Simulation summary

| Compound | Symmetry | Theory | Result |
|---|---|---|---|
| tetragonal TiPtHg | P4/nmm, #129 | SG4 | cell volume V 103.7 Å³; number of atoms in the cell 6 |
| cubic potassium hexahydridoplatinate(IV) | Fm3̄m, #225 | PBE | cell volume V (Z = 4) 554.9 Å³; volume per atom 15.41 Å³ |
| monoclinic Cd₃HgSSeTe₂ | Cm, #8 | r2SCAN | cell volume V 497.5 Å³; number of formula units Z 2 |
| orthorhombic NbAl | Cmmm, #65 | PET-OMAD-S (machine-learned potential) | cell volume V 65.71 Å³; number of formula units Z 2; volume per atom 16.43 Å³ |
| tetragonal SrSnCl₄ | I4̄m2, #119 | r²SCAN+rVV10 | cell volume V (12 atoms) 411.1 Å³ |
| monoclinic SrZnAl₂S₅ | P2₁/c, #14 | r2SCAN | cell volume V (36 atoms) 827.3 Å³ |
| orthorhombic CoPtNi | Imm2, #44 | EAM (force field) | cell volume V (Z = 2) 71.97 Å³ |
| hcp elemental rhodium | - | revPBE | cell volume V (2 atoms) 28.57 Å³; volume per atom 14.29 Å³ |